First-principles data

[r2SCAN meta-GGA] Zr2FeIr (space group P4/mmm): intraband plasma frequency = 4.48 eV, Fermi velocity v_F (rms) = 5.01 ×10⁵ m/s, interconnect figure of merit ρλ = 13.1 ×10⁻¹⁶ Ω m², smallest principal plasma frequency = 4.16 eV, maximum Drude plasma frequency = 4.63 eV, resistivity × MFP along the best axis = 11.9 ×10⁻¹⁶ Ω m²
[bond-order (force field)] Cd4SeTe3 (space group #6), -1% (001) biaxial strain (remark: without LO-TO splitting): ω_max(Γ) = 212 cm^-1
[r²SCAN+rVV10] melt-quenched amorphous 44.2Y2O3·22.5Lu2O3·33.3HfO2 (remark: a learned potential made the glass): Cahill-Watson-Pohl minimum thermal conductivity at T = 300 K = 0.85 W m⁻¹ K⁻¹, high-temperature minimum thermal conductivity (Cahill model) = 0.94 W m⁻¹ K⁻¹, P-wave velocity V_P = 4.78 km/s, transverse sound speed c_T = 2.52 km/s
[r²SCAN, of the electrons alone, at long wavelengths] SbS2 (space group #12): birefringence = 0.936, RI = 3.267
[r²SCAN+rVV10] YMg (111) [Pm-3m] deposited on SrMg2N2 (0001) [P-3m1] (remark: this method failed a lab check: work of separation): W_sep = 1.60 J/m²
[r2SCAN meta-GGA] Fe3Rh4Ir2 (space group #12): formation energy from the elements = -0.08 eV/atom
[HSE06 hybrid DFT] Y4Ga2O9 (space group C2/m): formation energy from the elements = -3.07 eV/atom
[r2SCAN meta-GGA] orthorhombic ZnGeN2 (space group Pna21): highest linear electro-optical (Pockels) coefficient = 0.24 pm/V, largest EO figure of merit n³r = 3.14 pm/V, largest n³r divided by the dielectric constant along the field = 0.31 pm/V
[r2SCAN meta-GGA] Ti3Pt4Cu (space group #51): first-neighbor distance r(Ti–Pt) = 2.66 Å, first-neighbor distance r(Pt–Cu) = 2.71 Å
[PBEsol+U] TiVO3 (space group #148): strongest IR peak position = 566 cm^-1, infrared intensity I_IR of the strongest IR-active phonon = 1941 km/mol, summed IR intensity ΣI_IR = 6416 km/mol, wavenumber of the highest-lying longitudinal polar phonon = 675 cm^-1
[r²SCAN+D3(BJ)] Ga7AlSe7S (space group #156), neutral Ga antisite on the Se site (Ga_Se) (site 6 of 7), 48 atoms per supercell (remark: doubtful: the moment doesn't fit the electron count, so bands are partly filled on this k-mesh): M_tot per cell = 0.625 μ_B, largest local spin magnetic moment μ_spin = 0.097 μ_B
[r²SCAN with HSE06 band edges] BaSrO2 (space group R-3m), F on O's site, in the growth that favours it most (remark: further charges may be stable): formation energy with the Fermi level at midgap = -1.29 eV